tetragonal HfPdHg2 [P4/mmm] | AM05 | density of states within about 0.2 eV of the Fermi level 0.823 states/eV per atom
trigonal SrLaPt2P2 [P-3m1] | rSCAN | density of states within about 0.2 eV of the Fermi level 0.198 states/eV per atom
tetragonal Hf5CoZn4 [P4/mmm] | r2SCAN+rVV10 | density of states within about 0.2 eV of the Fermi level 0.457 states/eV per atom
orthorhombic TaNb2Mo3 [Cmm2], (100) slab, 9.6 Å thick | r2SCAN | density of states within about 0.2 eV of the Fermi level 1.024 states/eV per atom
hexagonal Ag4Pt2GaSi [P-6m2] | PBEsol | density of states within about 0.2 eV of the Fermi level 0.423 states/eV per atom | shear modulus (Hill average) 29.46 GPa | Young's modulus (Hill average) 82.53 GPa | elastic constant C11 191.0 GPa | elastic constant C12 157.1 GPa | elastic constant C13 102.1 GPa
orthorhombic Rh2CuZn3 [Cmmm] | PBEsol | density of states within about 0.2 eV of the Fermi level 0.191 states/eV per atom | shear modulus (Hill average) 71.10 GPa | Young's modulus (Hill average) 188.1 GPa | Poisson's ratio (Hill average) 0.323 | longitudinal speed of sound in a polycrystal 5.215 km/s | transverse speed of sound in a polycrystal 2.668 km/s
hexagonal Ti4Al3 [P6/mmm], +1% uniaxial strain parallel to [11-20] | vdW-DF-C09 | density of states within about 0.2 eV of the Fermi level 0.592 states/eV per atom
orthorhombic Mg4Al [Immm] | HSE06 | density of states within about 0.2 eV of the Fermi level 0.347 states/eV per atom